At the GGA-PBEsol level, AsAu (space group Imma, no. 74) (on the lattice of AuP) (remark: doubtful) shows an average distance from each atom to its closest neighbor of 2.305 Å.
According to r2SCAN+rVV10 with HSE06 band edges, Fe (110) on top of rock salt-type KCl (110) has a Schottky barrier height for electrons of 2.12 eV.
According to r2SCAN+rVV10, CH₆N₂ (space group P2₁/c, no. 14) has an average on-site force constant of C of 829 N/m, an average on-site force constant of H of 243 N/m and an average on-site force constant of N of 697 N/m.
At the r²SCAN level, HfRu on Ge(001) shows an interface energy of 1.16 J m⁻².
At the PET-OMat-S (machine-learned potential) level, AlCuGa₄Te₈ (space group P-42m, no. 111) shows an atomic volume of 31.3 Å^3/atom.
According to rev-vdW-DF2, Ge₄S₇Sb₂ (space group R-3m, no. 166) has an enthalpy of formation of -0.35 eV atom⁻¹.
At the HSE level, Au₃Hf₂ (space group P4/nmm, no. 129) shows an enthalpy of formation of -0.59 eV atom⁻¹.
According to r2SCAN with HSE06 band edges, B vacancy in MgB2C2 (space group Cmce) (site 8f at 0 0.09 0.22) (remark: further charges may be stable) has a zero-phonon line (ZPL) for electron capture at q = 0 of 0.95 eV, a lattice reorganization energy λ (e⁻ capture, initial q = 0) of 0.35 eV, an average phonon energy ⟨ħω⟩ for electron trapping at a defect of charge 0 of 73 meV, a S (Huang–Rhys, lower bound) for e⁻ capture at q = 0 of 4.7, a classical electron capture barrier for charge state 0 of 0.26 eV and a peak photon energy emitted if electron capture by the 0 charge state is radiative of 0.60 eV.
According to r²SCAN, Ir₄ScY₃ (space group P4/mmm, no. 123) has a ρλ figure of merit along the worst transport axis of 21.1 ×10⁻¹⁶ Ω m².
According to r²SCAN, a Ni₂In₃/CdTe (001) Schottky contact has an interface energy of 0.71 J m⁻².
At the r2SCAN with HSE06's shift level, amorphous Al77Ge13B10 oxide (remark: a learned potential made the glass) shows a calculated optical band gap Eg from the Tauc plot of 4.964 eV and a n(633 nm) of 1.705.
At the r2SCAN + spin-orbit coupling level, K2CdHfS4 (space group P2/m) shows a magnitude of the valence-band spin splitting of 0.00 meV, a valence-band spin-splitting constant of 0.00 eV Å, a conduction-electron spin splitting of 0.00 meV and a spin-splitting coefficient α for conduction electrons of 0.00 eV Å.
At the r²SCAN level, Nb₂Rh₃Ti (space group Cmmm, no. 65) shows a NN Ti–Rh separation of 2.62 Å and a NN Nb–Rh separation of 2.66 Å.
According to PBEsol+DMFT, Sc5RhAu4 (space group P4/mmm) has a highest long-lived on-site d-electron moment in the paramagnetic (PM) phase of 0.037 μ_B, a maximum equal-time d-shell moment of 1.180 μ_B and a ratio of the quasiparticle effective mass to the band mass of 1.014.
According to r2SCAN shifted to the HSE06 gap, As₄Ca₃Cu₃O₁₆ (space group P2₁/c, no. 14) has a refractive index in the long-wavelength limit of 1.76, a high-frequency dielectric constant ε∞ of 3.08, a refractive index n (λ = 589 nm) of 1.78, an optical birefringence (λ → ∞) of 0.071, a Δn at 589 nm of 0.081 and an Abbe value of 35.
According to r²SCAN, Mn2Pd4SnSb (space group R-3m) has a magnetic moment at the Mn site of 4.21 μ_B and a magnetic moment at the Sn site of -0.04 μ_B.
According to r2SCAN+U, Ag₂MoO₆Ti (space group R3, no. 146) has an enthalpy of formation of -1.77 eV atom⁻¹.
According to vdW-DF-cx, HfNb2Te6 (space group P-31m) has an atomic volume of 26.9 Å^3/atom.
According to r²SCAN, CoPd4Pt3 (space group C2/m) has a net magnetization of 0.45 T and an electron spin polarisation at εF of -39 %.
At the r2SCAN+rVV10 level, B₄₂KMg₁₂Sc₁₂ (space group P-62m, no. 189) shows a volumetric mass density of 2.78 g cm⁻³, an energy relative to competing phases of 30 meV/atom, an E_coh per atom of 5.59 eV atom⁻¹ and a total density of states (TDOS) at EF of 0.19 per eV per atom.
At the r²SCAN level, CaF₆Pt (space group R-3, no. 148) shows a constant-volume specific heat (Cv, 298 K) of 0.470 J/g·K.
At the r2SCAN+rVV10 level, Br₆HgPtRb₂ (space group Fm-3m, no. 225) shows a density of states at the Fermi level of 0.060 per eV per atom.
According to r²SCAN, As₄La₂Rh₃Ta (space group P-4m2, no. 115) has a n(La 5d) per atom summed over filled states of 2.1, a mean energy of the filled lanthanum 5d states measured from the Fermi level of -2.87 eV, a n(La 4f) per atom summed over filled states of 0.2, a mean energy of the filled lanthanum 4f states measured from the Fermi level of -1.90 eV, a n(Ta 5d) per atom summed over filled states of 4.0 and a mean energy of the filled tantalum 5d states measured from the Fermi level of -2.45 eV.
According to r2SCAN+rVV10, Ba3BiN (space group P63/mmc) has an atomic volume of 33.5 Å^3/atom.